Computed values

According to SCAN, rhombohedral GeSiC2 in R3m has a me* of 0.30 m_0.